Simulation summary

Si3C2Ge [I-4m2] | PET-MAD-S 1.6 (machine-learned potential) | unit-cell volume (12 atoms) 157.4 Å³
In [Pm-3m] | PET-OMat-S (machine-learned potential) | unit-cell volume (1 atom) 30.34 Å³
IrMo3 [P2/m] | r2SCAN | unit-cell volume 61.12 Å³ | number of formula units Z 1
Lu2Ge2O5 [P-3m1] | rVV10 | unit-cell volume (9 atoms) 130.8 Å³
WAs4 [C2/c] | PBEsol | unit-cell volume 389.6 Å³ | number of atoms in the cell 20
Au2Sb3 [R-3m] | optB86b-vdW | unit-cell volume (hexagonal axes) 733.2 Å³ | number of atoms in the cell 30
AlSc2Cu3O6 [C2/m] | LDA | unit-cell volume (Z = 2) 271.0 Å³
GaInNAs [Pmc21] | rMS-RPBEl | unit-cell volume (Z = 2) 152.8 Å³ | volume per atom 19.10 Å³
Tl2GeTe5 [P4/mbm] | r²SCAN+rVV10 | unit-cell volume (Z = 4) 1034 Å³
TlNa2PS4 [I-42m] | HSE06 | unit-cell volume 405.4 Å³ | number of formula units Z 2
SnSi4Ge5 [R3m] | PBE | unit-cell volume (hexagonal axes) 703.6 Å³ | number of formula units Z 3
Pt3W [I4/mmm] | MACE-MPA-0 (machine-learned potential) | unit-cell volume (8 atoms) 124.2 Å³
NaSbSe2 [Fd-3m] | MACE-MPA-0 (machine-learned potential) | unit-cell volume (Z = 16) 1691 Å³
GeSi2C2Sn [P3m1] | PET-MAD-S 1.6 (machine-learned potential) | unit-cell volume 92.95 Å³ | number of formula units Z 1
Ca4SeTe3 [Cmmm] | GAM | unit-cell volume 521.9 Å³ | number of formula units Z 2 | volume per atom 32.62 Å³
bcc Fe [Im-3m] | LDA | unit-cell volume (2 atoms) 20.93 Å³
Al4GaInN3P3 [Cm] | HSE06 | unit-cell volume (Z = 2) 377.8 Å³
Ca3SbP [Pm-3m] | r²SCAN+rVV10 | unit-cell volume 153.5 Å³ | number of formula units Z 1 | volume per atom 30.69 Å³
GaSc3O [C2/c] | r2SCAN | unit-cell volume (Z = 4) 356.5 Å³
In2AlScO6 [Cm] | LDA | unit-cell volume 231.2 Å³ | number of formula units Z 2 | volume per atom 11.56 Å³
PtLa4TeSe2 [P2/m] | r²SCAN+rVV10 | unit-cell volume 237.2 Å³ | number of formula units Z 1
Cu2Ba [Fd-3m] | r2SCAN | unit-cell volume (Z = 8) 505.2 Å³ | volume per atom 21.05 Å³
AsTeCl [C2/m] | rev-vdW-DF2 | unit-cell volume 321.8 Å³ | number of atoms in the cell 12
V2ZrHfGe2 [P4mm] | HSE12 | unit-cell volume 98.77 Å³ | number of formula units Z 1